First-principles data

formula  space group  method  result
Sb3Br2F16  C2/c, monoclinic  r2SCAN+rVV10  Vzz at the Br nucleus -87.3 ×10²¹ V/m²; η of the EFG at Br 0.94; absolute value of the nuclear quadrupole coupling constant of bromine 652 MHz; highest Br NQR frequency 371 MHz
ScHfRu2  Fm-3m, cubic  r2SCAN meta-GGA  Sc 3d orbital occupancy per atom 1.8; centroid of the occupied Sc 3d PDOS (EF = 0) -1.97 eV; Hf 5d orbital occupancy per atom 2.9; centroid of the occupied Hf 5d PDOS (EF = 0) -2.29 eV; Ru 4d orbital occupancy per atom 7.5; centroid of the occupied Ru 4d PDOS (EF = 0) -1.98 eV
C16H12N8PdPtS4  C2/m, monoclinic  r2SCAN+rVV10  effective mass of electrons 7.60 m₀
LaNiAs2  P4/nmm, tetragonal  HISS+SOC  mean atomic volume 20.3 Å³/atom